First-principles data

* K3NO4 (Pnma): DFT-r2SCAN stiffness matrix element C44 24.5 GPa, stiffness matrix element C55 23.6 GPa, stiffness matrix element C66 26.6 GPa
* BaAuScTe3 (P21/m): r2SCAN+rVV10 electron density-of-states effective mass 0.55 mₑ, effective density of states in the conduction band at room temperature 1e+19 cm^-3, energy separation between the two lowest conduction bands 0.23 eV, hole effective mass mh* 0.37 mₑ, effective hole mass for density of states calculations 0.51 mₑ, VB effective density of states at room temperature 9.2e+18 cm^-3
* Ti4V2C3As3 (C2/c): DFT-r2SCAN V/N 12.7 Å³ per atom
* ordered SbGaS0.5Se2.5 (Cm), uniaxially strained by +1.5% along [001], zero transverse strain: HSE06+D3 avg. NN distance rNN 2.578 Å, distance from gallium to the closest atom in its first coordination shell 2.476 Å, largest Ga–ligand distance in the first coordination shell 2.634 Å